Computed values

At the DFT (PBE) level, orthorhombic perovskite lanthanum gallate shows a unit cell volume (20 atoms) of 244.6 Å³.

According to r2SCAN-L, B2 PdCu (Pm-3m) has a volume of the conventional unit cell of 27.14 Å³ and a number of atoms in the cell of 2.

At the DFT (r2SCAN) level, MgMnCoPt (F-43m) shows a cell volume (Z = 4) of 226.5 Å³.

According to DFT (r2SCAN), monoclinic Tl<sub>2</sub>Cu<sub>2</sub>TiSe<sub>4</sub> (C2/m) has a unit cell volume of 405.4 Å³, a number of formula units Z of 2 and a volume per atom of 22.52 Å³.